Sc2S3 in Fddd, no. 70 was studied in r2SCAN + SOC, where its intrinsic σ/τ along the a axis at 900 K equals 0.0027 ×10¹⁸ per Ω m s, its intrinsic σ/τ along b at 900 K equals 0.0028 ×10¹⁸ per Ω m s and its conductivity-to-relaxation-time ratio (undoped, c direction, 900 K) equals 0.0022 ×10¹⁸ per Ω m s.
Within HSE06 + SOC, ScHCl in R-3m, no. 166 is found to have an undoped electrical conductivity over relaxation time at 300 K of 33 ×10¹⁸ per Ω m s, an undoped electrical conductivity over relaxation time at 600 K of 35 ×10¹⁸ per Ω m s and an undoped electrical conductivity over relaxation time at 900 K of 38 ×10¹⁸ per Ω m s.
Within r2SCAN + SOC, AsSe2 in C2, no. 5 is found to have an undoped electrical conductivity over relaxation time at 600 K of 5.1e-05 ×10¹⁸ per Ω m s and an undoped electrical conductivity over relaxation time at 900 K of 0.0055 ×10¹⁸ per Ω m s.
Within HSE06 + SOC, CsCu2Sc3Te6 in C2/m, no. 12 is found to have a conductivity-to-relaxation-time ratio (undoped, most conductive direction, 300 K) of 0.00034 ×10¹⁸ per Ω m s, a conductivity-to-relaxation-time ratio (undoped, most conductive direction, 600 K) of 0.094 ×10¹⁸ per Ω m s, a conductivity-to-relaxation-time ratio (undoped, most conductive direction, 900 K) of 0.76 ×10¹⁸ per Ω m s, a σ/τ (no doping, second principal direction, T = 300 K) of 0.00023 ×10¹⁸ per Ω m s, a σ/τ (no doping, second principal direction, T = 600 K) of 0.061 ×10¹⁸ per Ω m s and a σ/τ (no doping, second principal direction, T = 900 K) of 0.48 ×10¹⁸ per Ω m s.
Ca3Al2Si2 in Immm, no. 71 was studied in HSE06 + SOC, where its undoped electrical conductivity over relaxation time at 300 K equals 160 ×10¹⁸ per Ω m s, its undoped electrical conductivity over relaxation time at 600 K equals 160 ×10¹⁸ per Ω m s and its undoped electrical conductivity over relaxation time at 900 K equals 160 ×10¹⁸ per Ω m s.
PtP2S6 in C2 was studied in r2SCAN + SOC (remark: The undoped crystal's own electrons and holes change the coefficient by 10 μV/K or more up to 10¹⁸ per cm³ at 900 K, and the second set's often at heavier doping and lower temperature too. Those values hang on the gap, and on giving electrons and holes the same relaxation time. r2SCAN usually makes a gap too narrow. HSE06 gives these bands a gap of 1.85 eV), where its undoped electrical conductivity over relaxation time at 600 K equals 5.9e-05 ×10¹⁸ per Ω m s and its undoped electrical conductivity over relaxation time at 900 K equals 0.0058 ×10¹⁸ per Ω m s.
Within r2SCAN + SOC, HoTe3 in Cmcm, no. 63 (remark: The undoped crystal's own electrons and holes change the coefficient by 10 μV/K or more up to 10²¹ per cm³ at 300 K, up to 10²¹ at 600 K and up to 10²¹ at 900 K, and the second set's often at heavier doping and lower temperature too. Those values, of which some even have their sign reversed, hang on the overlap, and on giving electrons and holes the same relaxation time. r2SCAN can close a real gap) is found to have an intrinsic σ/τ along the a axis at 300 K of 1000 ×10¹⁸ per Ω m s, an intrinsic σ/τ along the a axis at 600 K of 1000 ×10¹⁸ per Ω m s, an intrinsic σ/τ along the a axis at 900 K of 1000 ×10¹⁸ per Ω m s, an intrinsic σ/τ along b at 300 K of 4.3 ×10¹⁸ per Ω m s, an intrinsic σ/τ along b at 600 K of 4.4 ×10¹⁸ per Ω m s and an intrinsic σ/τ along b at 900 K of 4.6 ×10¹⁸ per Ω m s.
Sc2Se3 in C2/m, no. 12 was studied in HSE06 + SOC, where its conductivity-to-relaxation-time ratio (undoped, most conductive direction, 600 K) equals 3.6e-05 ×10¹⁸ per Ω m s, its conductivity-to-relaxation-time ratio (undoped, most conductive direction, 900 K) equals 0.0039 ×10¹⁸ per Ω m s, its σ/τ (no doping, second principal direction, T = 600 K) equals 3.4e-05 ×10¹⁸ per Ω m s, its σ/τ (no doping, second principal direction, T = 900 K) equals 0.0037 ×10¹⁸ per Ω m s, its σ_3/τ (undoped, 600 K) equals 2.9e-05 ×10¹⁸ per Ω m s and its σ_3/τ (undoped, 900 K) equals 0.0033 ×10¹⁸ per Ω m s.
ZnGaSnSb3 in Imm2 was studied in r2SCAN + SOC (remark: The undoped crystal's own electrons and holes change the coefficient by 10 μV/K or more up to 10¹⁹ per cm³ at 300 K, up to 10²⁰ at 600 K and up to 10²⁰ at 900 K, and the second set's often at heavier doping and lower temperature too. Those values, of which some even have their sign reversed, hang on the gap, and on giving electrons and holes the same relaxation time. r2SCAN can close a real gap), where its conductivity-to-relaxation-time ratio (undoped, c direction, 300 K) equals 0.81 ×10¹⁸ per Ω m s, its conductivity-to-relaxation-time ratio (undoped, c direction, 600 K) equals 2.9 ×10¹⁸ per Ω m s and its conductivity-to-relaxation-time ratio (undoped, c direction, 900 K) equals 6.0 ×10¹⁸ per Ω m s.
GaTe in R-3m was studied in HSE06 + SOC, where its intrinsic σ/τ along the a axis at 600 K equals 0.0039 ×10¹⁸ per Ω m s, its intrinsic σ/τ along the a axis at 900 K equals 0.068 ×10¹⁸ per Ω m s, its conductivity-to-relaxation-time ratio (undoped, c direction, 600 K) equals 0.0077 ×10¹⁸ per Ω m s and its conductivity-to-relaxation-time ratio (undoped, c direction, 900 K) equals 0.13 ×10¹⁸ per Ω m s.
Within r2SCAN + SOC, PdTeI2 in P-1, no. 2 (remark: The undoped crystal's own electrons and holes change the coefficient by 10 μV/K or more up to 10¹⁸ per cm³ at 300 K, up to 10²⁰ at 600 K and up to 10²⁰ at 900 K, and the second set's often at heavier doping and lower temperature too. Those values, of which some even have their sign reversed, hang on the gap, and on giving electrons and holes the same relaxation time. r2SCAN usually makes a gap too narrow. HSE06 gives these bands a gap of 0.49 eV) is found to have a conductivity-to-relaxation-time ratio (undoped, most conductive direction, 300 K) of 0.082 ×10¹⁸ per Ω m s, a conductivity-to-relaxation-time ratio (undoped, most conductive direction, 600 K) of 1.4 ×10¹⁸ per Ω m s, a conductivity-to-relaxation-time ratio (undoped, most conductive direction, 900 K) of 4.8 ×10¹⁸ per Ω m s, a σ/τ (no doping, second principal direction, T = 300 K) of 0.045 ×10¹⁸ per Ω m s, a σ/τ (no doping, second principal direction, T = 600 K) of 0.67 ×10¹⁸ per Ω m s and a σ/τ (no doping, second principal direction, T = 900 K) of 2.2 ×10¹⁸ per Ω m s.
Pb2Ti3O8 in C2/m, no. 12 was studied in r2SCAN + SOC, where its conductivity-to-relaxation-time ratio (undoped, most conductive direction, 900 K) equals 0.00011 ×10¹⁸ per Ω m s, its σ/τ (no doping, second principal direction, T = 900 K) equals 5.3e-05 ×10¹⁸ per Ω m s and its σ_3/τ (undoped, 900 K) equals 4.4e-05 ×10¹⁸ per Ω m s.
Within r2SCAN + SOC, Sr2Bi3 in Pnna, no. 52 (remark: The undoped crystal's own electrons and holes change the coefficient by 10 μV/K or more up to 10²¹ per cm³ at 300 K, up to 10²¹ at 600 K and up to 10²¹ at 900 K, and the second set's often at heavier doping and lower temperature too. Those values, of which some even have their sign reversed, hang on the overlap, and on giving electrons and holes the same relaxation time. r2SCAN can close a real gap. HSE06 gives these bands no gap) is found to have an intrinsic σ/τ along the a axis at 300 K of 24 ×10¹⁸ per Ω m s, an intrinsic σ/τ along the a axis at 600 K of 24 ×10¹⁸ per Ω m s, an intrinsic σ/τ along the a axis at 900 K of 24 ×10¹⁸ per Ω m s, an intrinsic σ/τ along b at 300 K of 170 ×10¹⁸ per Ω m s, an intrinsic σ/τ along b at 600 K of 170 ×10¹⁸ per Ω m s and an intrinsic σ/τ along b at 900 K of 170 ×10¹⁸ per Ω m s.
MgCdSi2As4 in I-4 was studied in HSE06 + SOC, where its undoped electrical conductivity over relaxation time at 900 K equals 5.5e-05 ×10¹⁸ per Ω m s.
Within HSE06 + SOC, beta-SnSe is found to have an intrinsic σ/τ along the a axis at 300 K of 0.00019 ×10¹⁸ per Ω m s, an intrinsic σ/τ along the a axis at 600 K of 0.044 ×10¹⁸ per Ω m s, an intrinsic σ/τ along the a axis at 900 K of 0.37 ×10¹⁸ per Ω m s, an intrinsic σ/τ along b at 300 K of 0.00035 ×10¹⁸ per Ω m s, an intrinsic σ/τ along b at 600 K of 0.081 ×10¹⁸ per Ω m s and an intrinsic σ/τ along b at 900 K of 0.71 ×10¹⁸ per Ω m s.
Al5P3Se3 in Pmm2, no. 25 was studied in r2SCAN + SOC, where its intrinsic σ/τ along the a axis at 600 K equals 5.8e-05 ×10¹⁸ per Ω m s, its intrinsic σ/τ along the a axis at 900 K equals 0.0063 ×10¹⁸ per Ω m s, its intrinsic σ/τ along b at 600 K equals 2.5e-05 ×10¹⁸ per Ω m s, its intrinsic σ/τ along b at 900 K equals 0.0021 ×10¹⁸ per Ω m s, its conductivity-to-relaxation-time ratio (undoped, c direction, 600 K) equals 3.3e-05 ×10¹⁸ per Ω m s and its conductivity-to-relaxation-time ratio (undoped, c direction, 900 K) equals 0.0030 ×10¹⁸ per Ω m s.
Within r2SCAN + SOC, Ag5PTe2S4 in Amm2 (remark: The undoped crystal's own electrons and holes change the coefficient by 10 μV/K or more up to 10²⁰ per cm³ at 300 K, up to 10²¹ at 600 K and up to 10²¹ at 900 K, and the second set's often at heavier doping and lower temperature too. Those values, of which some even have their sign reversed, hang on the overlap, and on giving electrons and holes the same relaxation time. r2SCAN can close a real gap. HSE06 gives these bands a gap of 0.16 eV) is found to have a conductivity-to-relaxation-time ratio (undoped, c direction, 300 K) of 32 ×10¹⁸ per Ω m s, a conductivity-to-relaxation-time ratio (undoped, c direction, 600 K) of 65 ×10¹⁸ per Ω m s and a conductivity-to-relaxation-time ratio (undoped, c direction, 900 K) of 100 ×10¹⁸ per Ω m s.
Ge3Te2Se in P-3m1, no. 164 was studied in r2SCAN + SOC (remark: The undoped crystal's own electrons and holes change the coefficient by 10 μV/K or more up to 10¹⁸ per cm³ at 300 K, up to 10¹⁹ at 600 K and up to 10²⁰ at 900 K, and the second set's often at heavier doping and lower temperature too. Those values hang on the gap, and on giving electrons and holes the same relaxation time. r2SCAN usually makes a gap too narrow. HSE06 gives these bands a gap of 0.29 eV), where its intrinsic σ/τ along the a axis at 300 K equals 0.65 ×10¹⁸ per Ω m s, its intrinsic σ/τ along the a axis at 600 K equals 3.8 ×10¹⁸ per Ω m s, its intrinsic σ/τ along the a axis at 900 K equals 11 ×10¹⁸ per Ω m s, its conductivity-to-relaxation-time ratio (undoped, c direction, 300 K) equals 0.45 ×10¹⁸ per Ω m s, its conductivity-to-relaxation-time ratio (undoped, c direction, 600 K) equals 3.3 ×10¹⁸ per Ω m s and its conductivity-to-relaxation-time ratio (undoped, c direction, 900 K) equals 9.7 ×10¹⁸ per Ω m s.
Cu2HgGeTe3S in Cm, no. 8 was studied in r2SCAN + SOC (remark: The undoped crystal's own electrons and holes change the coefficient by 10 μV/K or more up to 10²⁰ per cm³ at 300 K, up to 10²⁰ at 600 K and up to 10²⁰ at 900 K, and the second set's often at heavier doping and lower temperature too. Those values, of which some even have their sign reversed, hang on the overlap, and on giving electrons and holes the same relaxation time. r2SCAN can close a real gap. HSE06 gives these bands a gap of 0.27 eV), where its conductivity-to-relaxation-time ratio (undoped, most conductive direction, 300 K) equals 5.1 ×10¹⁸ per Ω m s, its conductivity-to-relaxation-time ratio (undoped, most conductive direction, 600 K) equals 6.9 ×10¹⁸ per Ω m s, its conductivity-to-relaxation-time ratio (undoped, most conductive direction, 900 K) equals 9.8 ×10¹⁸ per Ω m s, its σ/τ (no doping, second principal direction, T = 300 K) equals 4.4 ×10¹⁸ per Ω m s, its σ/τ (no doping, second principal direction, T = 600 K) equals 5.8 ×10¹⁸ per Ω m s and its σ/τ (no doping, second principal direction, T = 900 K) equals 8.1 ×10¹⁸ per Ω m s.
orthorhombic Ca2Si was studied in HSE06 + SOC, where its undoped electrical conductivity over relaxation time at 600 K equals 0.0046 ×10¹⁸ per Ω m s and its undoped electrical conductivity over relaxation time at 900 K equals 0.085 ×10¹⁸ per Ω m s.
Within r2SCAN + SOC, CsS3 in P-1, no. 2 is found to have an undoped electrical conductivity over relaxation time at 900 K of 7.7e-05 ×10¹⁸ per Ω m s.
Ag3PO4 in Pmn21 was studied in r2SCAN + SOC (remark: The undoped crystal's own electrons and holes change the coefficient by 10 μV/K or more up to 10¹⁹ per cm³ at 600 K and up to 10²⁰ at 900 K, and the second set's often at heavier doping and lower temperature too. Those values, of which some even have their sign reversed, hang on the gap, and on giving electrons and holes the same relaxation time. r2SCAN usually makes a gap too narrow. HSE06 gives these bands a gap of 1.85 eV), where its undoped electrical conductivity over relaxation time at 600 K equals 0.021 ×10¹⁸ per Ω m s and its undoped electrical conductivity over relaxation time at 900 K equals 0.30 ×10¹⁸ per Ω m s.
Within r2SCAN + SOC, NaCuSe in P4/nmm, no. 129 (remark: The undoped crystal's own electrons and holes change the coefficient by 10 μV/K or more up to 10¹⁸ per cm³ at 600 K and up to 10¹⁹ at 900 K, and the second set's often at heavier doping and lower temperature too. Those values, of which some even have their sign reversed, hang on the gap, and on giving electrons and holes the same relaxation time. r2SCAN usually makes a gap too narrow. HSE06 gives these bands a gap of 1.16 eV) is found to have an intrinsic σ/τ along the a axis at 300 K of 6.1e-05 ×10¹⁸ per Ω m s, an intrinsic σ/τ along the a axis at 600 K of 0.034 ×10¹⁸ per Ω m s, an intrinsic σ/τ along the a axis at 900 K of 0.35 ×10¹⁸ per Ω m s, a conductivity-to-relaxation-time ratio (undoped, c direction, 300 K) of 4e-05 ×10¹⁸ per Ω m s, a conductivity-to-relaxation-time ratio (undoped, c direction, 600 K) of 0.023 ×10¹⁸ per Ω m s and a conductivity-to-relaxation-time ratio (undoped, c direction, 900 K) of 0.25 ×10¹⁸ per Ω m s.
c-BAs was studied in r2SCAN + SOC, where its undoped electrical conductivity over relaxation time at 900 K equals 0.0042 ×10¹⁸ per Ω m s.